Computed values

Ca5Ga3 in I4/mcm, #140 / PBEsol, harmonic / ratio of the lowest phonon gap's upper edge to its lower (1 if there is no gap) by PBEsol: 1.04 / zero-point energy by PBEsol: 23.2 meV per atom / vibrational entropy at 298 K by PBEsol: 319.2 J/(mol K)
CsPaO3 in Fd-3m / PBEsol, harmonic / ratio of the lowest phonon gap's upper edge to its lower (1 if there is no gap) by PBEsol: 1.09 / zero-point energy by PBEsol: 44.8 meV per atom / vibrational entropy at 298 K by PBEsol: 151.5 J/(mol K)
half-Heusler LiMgSb / PBEsol, harmonic / ratio of the lowest phonon gap's upper edge to its lower (1 if there is no gap) by PBEsol: 1.54 / zero-point energy by PBEsol: 35.9 meV per atom / vibrational entropy at 298 K by PBEsol: 93.9 J/(mol K)
Ni3CoO6 in R3 / PBEsol, harmonic / ratio of the lowest phonon gap's upper edge to its lower (1 if there is no gap) by PBEsol: 1.04 / zero-point energy by PBEsol: 73.8 meV per atom / vibrational entropy at 298 K by PBEsol: 148 J/(mol K) / harmonic heat capacity at 298 K by PBEsol: 183 J/(mol K)
NaCaScF6 in P3, #143 / PBEsol, harmonic / ratio of the lowest phonon gap's upper edge to its lower (1 if there is no gap) by PBEsol: 1 / zero-point energy by PBEsol: 50.0 meV per atom / vibrational entropy at 298 K by PBEsol: 202.5 J/(mol K) / harmonic heat capacity at 298 K by PBEsol: 192.6 J/(mol K)
Li2Mg(CO3)2 in P-1, #2 / PBEsol, harmonic / ratio of the lowest phonon gap's upper edge to its lower (1 if there is no gap) by PBEsol: 1.21 / zero-point energy by PBEsol: 104.7 meV per atom / vibrational entropy at 298 K by PBEsol: 156 J/(mol K) / harmonic heat capacity at 298 K by PBEsol: 169 J/(mol K)
NaBF4 in I4_1/a, #88 / PBEsol, harmonic / ratio of the lowest phonon gap's upper edge to its lower (1 if there is no gap) by PBEsol: 1.51 / zero-point energy by PBEsol: 74.3 meV per atom / vibrational entropy at 298 K by PBEsol: 142.2 J/(mol K) [lab value: NaBF4 (orthorhombic, Cmcm): standard entropy 145.3 J/(mol K) (298 K)]
BaCu2S2 in I4/mmm, element: Cu / PBEsol, harmonic / ratio of the lowest phonon gap's upper edge to its lower (1 if there is no gap) by PBEsol: 1.22 / zero-point energy by PBEsol: 27.8 meV per atom / vibrational entropy at 298 K by PBEsol: 188.0 J/(mol K) / harmonic heat capacity at 298 K by PBEsol: 118.0 J/(mol K) / mean frequency of Cu's vibrations by PBEsol: 107 cm⁻¹ / root-mean-square displacement of Cu along one axis at 298 K by PBEsol: 0.122 Å
YSc2UO6 in Pmc2_1, #26 / PBEsol, harmonic / ratio of the lowest phonon gap's upper edge to its lower (1 if there is no gap) by PBEsol: 1 / zero-point energy by PBEsol: 56.2 meV per atom / vibrational entropy at 298 K by PBEsol: 221 J/(mol K)
PbTh2O4F2 in P-3m1 / PBEsol, harmonic / ratio of the lowest phonon gap's upper edge to its lower (1 if there is no gap) by PBEsol: 1 / zero-point energy by PBEsol: 47.4 meV per atom / vibrational entropy at 298 K by PBEsol: 239.4 J/(mol K) / harmonic heat capacity at 298 K by PBEsol: 193.5 J/(mol K)
vacancy-ordered double perovskite Cs2ZrI6, element: Cs / PBEsol, harmonic / ratio of the lowest phonon gap's upper edge to its lower (1 if there is no gap) by PBEsol: 1.4 / zero-point energy by PBEsol: 12.7 meV per atom / vibrational entropy at 298 K by PBEsol: 531.0 J/(mol K) / harmonic heat capacity at 298 K by PBEsol: 221.4 J/(mol K) / mean frequency of Cs's vibrations by PBEsol: 35 cm⁻¹ / root-mean-square displacement of Cs along one axis at 298 K by PBEsol: 0.237 Å
MgCN2 in Pnma / PBEsol, harmonic / ratio of the lowest phonon gap's upper edge to its lower (1 if there is no gap) by PBEsol: 1.34 / zero-point energy by PBEsol: 108.1 meV per atom / vibrational entropy at 298 K by PBEsol: 57.6 J/(mol K) / harmonic heat capacity at 298 K by PBEsol: 64.8 J/(mol K)
Li2OsSi in P4/nmm, #129 / PBEsol, harmonic / ratio of the lowest phonon gap's upper edge to its lower (1 if there is no gap) by PBEsol: 1.57 / zero-point energy by PBEsol: 55.2 meV per atom / vibrational entropy at 298 K by PBEsol: 86.8 J/(mol K)
Ir6BeSn5B in P-62m, #189 / PBEsol, harmonic / ratio of the lowest phonon gap's upper edge to its lower (1 if there is no gap) by PBEsol: 1.06 / zero-point energy by PBEsol: 36.4 meV per atom / vibrational entropy at 298 K by PBEsol: 437 J/(mol K)
Zr2B2S in P63/mmc / PBEsol, harmonic / ratio of the lowest phonon gap's upper edge to its lower (1 if there is no gap) by PBEsol: 1.09 / zero-point energy by PBEsol: 70.3 meV per atom / vibrational entropy at 298 K by PBEsol: 82.5 J/(mol K)
K4BaBi2 in R3m, element: Ba / PBEsol, harmonic / ratio of the lowest phonon gap's upper edge to its lower (1 if there is no gap) by PBEsol: 1 / zero-point energy by PBEsol: 14.2 meV per atom / vibrational entropy at 298 K by PBEsol: 373.1 J/(mol K) / harmonic heat capacity at 298 K by PBEsol: 172.2 J/(mol K) / mean frequency of Ba's vibrations by PBEsol: 63 cm⁻¹ / root-mean-square displacement of Ba along one axis at 298 K by PBEsol: 0.159 Å
YPdP in P6_3/mmc, #194, at: A / PBEsol, harmonic / ratio of the lowest phonon gap's upper edge to its lower (1 if there is no gap) by PBEsol: 1.51 / zero-point energy by PBEsol: 31.9 meV per atom / vibrational entropy at 298 K by PBEsol: 102.3 J/(mol K) / lowest phonon at A (negative if imaginary) by PBEsol: 57 cm⁻¹
TaNbSn in Cmcm, element: Sn / PBEsol, harmonic / ratio of the lowest phonon gap's upper edge to its lower (1 if there is no gap) by PBEsol: 1 / zero-point energy by PBEsol: 28.0 meV per atom / vibrational entropy at 298 K by PBEsol: 104.4 J/(mol K) / mean frequency of Sn's vibrations by PBEsol: 146 cm⁻¹ / mean force constant of Sn by PBEsol: 162 N/m / root-mean-square displacement of Sn along one axis at 0 K by PBEsol: 0.033 Å
tetragonal TlInSe2 in I4/mcm, element: Tl / PBEsol, harmonic / ratio of the lowest phonon gap's upper edge to its lower (1 if there is no gap) by PBEsol: 1.22 / zero-point energy by PBEsol: 18.6 meV per atom / vibrational entropy at 298 K by PBEsol: 198.4 J/(mol K) / mean frequency of Tl's vibrations by PBEsol: 39 cm⁻¹ / mean force constant of Tl by PBEsol: 22 N/m
K2Pd3Se4 in Fmmm, #69 / PBEsol, harmonic / ratio of the lowest phonon gap's upper edge to its lower (1 if there is no gap) by PBEsol: 1.2 / zero-point energy by PBEsol: 24.4 meV per atom / vibrational entropy at 298 K by PBEsol: 371.7 J/(mol K)
rhombohedral CdUO4 / PBEsol, harmonic / ratio of the lowest phonon gap's upper edge to its lower (1 if there is no gap) by PBEsol: 1 / zero-point energy by PBEsol: 55.0 meV per atom / vibrational entropy at 298 K by PBEsol: 146.4 J/(mol K) / harmonic heat capacity at 298 K by PBEsol: 122.4 J/(mol K)
NaTlS2 in I4/mcm, #140, element: Na / PBEsol, harmonic / ratio of the lowest phonon gap's upper edge to its lower (1 if there is no gap) by PBEsol: 1.08 / zero-point energy by PBEsol: 26.4 meV per atom / vibrational entropy at 298 K by PBEsol: 162.4 J/(mol K) / mean frequency of Na's vibrations by PBEsol: 102 cm⁻¹ / mean force constant of Na by PBEsol: 15 N/m / root-mean-square displacement of Na along one axis at 0 K by PBEsol: 0.0917 Å
Li2RhPb in F-43m, #216 / PBEsol, harmonic / ratio of the lowest phonon gap's upper edge to its lower (1 if there is no gap) by PBEsol: 1.13 / zero-point energy by PBEsol: 39.1 meV per atom / vibrational entropy at 298 K by PBEsol: 127.2 J/(mol K)
HgO in C2/c, #15 / PBEsol, harmonic / ratio of the lowest phonon gap's upper edge to its lower (1 if there is no gap) by PBEsol: 1.36 / zero-point energy by PBEsol: 42.7 meV per atom / vibrational entropy at 298 K by PBEsol: 73.4 J/(mol K) / harmonic heat capacity at 298 K by PBEsol: 42.8 J/(mol K) [lab value: HgO (red orthorhombic, Pnma): heat capacity 44.06 J/(mol K) (single crystal, 298 K); HgO (red, orthorhombic, Pnma): standard entropy 72 J/(mol K) (298.15 K)]
Tl2DyCuTe3 in R3m, element: Cu / PBEsol, harmonic / ratio of the lowest phonon gap's upper edge to its lower (1 if there is no gap) by PBEsol: 1.09 / zero-point energy by PBEsol: 15.5 meV per atom / vibrational entropy at 298 K by PBEsol: 364.7 J/(mol K) / harmonic heat capacity at 298 K by PBEsol: 171.5 J/(mol K) / mean frequency of Cu's vibrations by PBEsol: 121 cm⁻¹ / root-mean-square displacement of Cu along one axis at 298 K by PBEsol: 0.152 Å
Ra3BaI8 in Pm-3m, #221 / PBEsol, harmonic / ratio of the lowest phonon gap's upper edge to its lower (1 if there is no gap) by PBEsol: 1 / zero-point energy by PBEsol: 11.5 meV per atom / vibrational entropy at 298 K by PBEsol: 683 J/(mol K)
NaLi2AlH6 in P-3 / PBEsol, harmonic / ratio of the lowest phonon gap's upper edge to its lower (1 if there is no gap) by PBEsol: 1.07 / zero-point energy by PBEsol: 128.0 meV per atom / vibrational entropy at 298 K by PBEsol: 122 J/(mol K) / harmonic heat capacity at 298 K by PBEsol: 127 J/(mol K)
LiMg2Pt2 in Immm / PBEsol, harmonic / ratio of the lowest phonon gap's upper edge to its lower (1 if there is no gap) by PBEsol: 1.12 / zero-point energy by PBEsol: 37.8 meV per atom / vibrational entropy at 298 K by PBEsol: 162.0 J/(mol K)
CaTh3As4 in Pm-3m, #221, element: Th / PBEsol, harmonic / ratio of the lowest phonon gap's upper edge to its lower (1 if there is no gap) by PBEsol: 1.1 / zero-point energy by PBEsol: 25.4 meV per atom / vibrational entropy at 298 K by PBEsol: 304.0 J/(mol K) / mean frequency of Th's vibrations by PBEsol: 94 cm⁻¹ / mean force constant of Th by PBEsol: 139 N/m / root-mean-square displacement of Th along one axis at 0 K by PBEsol: 0.0299 Å
MgHfO3 in R3c / PBEsol, harmonic / ratio of the lowest phonon gap's upper edge to its lower (1 if there is no gap) by PBEsol: 1.33 / zero-point energy by PBEsol: 66.6 meV per atom / vibrational entropy at 298 K by PBEsol: 91.5 J/(mol K)
AlB2-type ScB2 / PBEsol, harmonic / ratio of the lowest phonon gap's upper edge to its lower (1 if there is no gap) by PBEsol: 1 / zero-point energy by PBEsol: 91.5 meV per atom / vibrational entropy at 298 K by PBEsol: 33.0 J/(mol K) / harmonic heat capacity at 298 K by PBEsol: 47.7 J/(mol K)
RhIrAl2 in Fm-3m, #225 / PBEsol, harmonic / ratio of the lowest phonon gap's upper edge to its lower (1 if there is no gap) by PBEsol: 1.32 / zero-point energy by PBEsol: 43.1 meV per atom / vibrational entropy at 298 K by PBEsol: 104.4 J/(mol K)